Simulation summary

Within PBEsol, KNa3H4 (Pm-3m) is found to have a shear modulus (Hill average) of 16.40 GPa, a Young's modulus (Hill average) of 39.02 GPa, a highest zone-centre vibration of the computed cell of 908.6 cm⁻¹, an energy of mixing from NaH and KH in the Fm-3m structure of 45.77 meV/atom, a Poisson's ratio (Hill average) of 0.189 and a longitudinal speed of sound in a polycrystal of 5.452 km/s.
Cs2KBiF6 (I4/m) was studied in r²SCAN, where its formation energy equals -2.86 eV per atom.
Within r²SCAN, ZrCuB (Cmcm) is found to have a formation energy of -0.58 eV per atom.
Within rVV10, NbWTa2S3Te3Se2 (P3m1) (1/1 superlattice) is found to have a formation energy of -0.61 eV per atom.
In the lab, unstrained CoAl (Pm-3m) shows a resistivity of 16.6 μΩ cm. Within PBEsol, B2 cobalt aluminide (Pm-3m) ((001) in-plane biaxial strain of -1.5%, no out-of-plane cell relaxation) is found to have a resistivity at 300 K of 3.6 μΩ cm.
Experiment gives PdCl2 (phase not stated) a cohesive energy of 2.83 eV per atom (heats of formation). Experiment gives PdCl2 (rhombic, Pnnm) a density of 4 g/cm³. γ-PdCl2 (P21/c) was studied in r2SCAN+rVV10, where its density equals 4.53 g/cm³, its energy above competing phases equals -125 meV/atom and its cohesive energy equals 3.05 eV/atom.
Within r2SCAN+rVV10, K2SiH2F4 (Imm2) is found to have a density of 2.50 g/cm³, an energy above competing phases of 4 meV/atom and a cohesive energy of 4.05 eV/atom.
Within r²SCAN, ThRhAu (P4/nmm) is found to have a net magnetic moment of 0.00 μB per atom.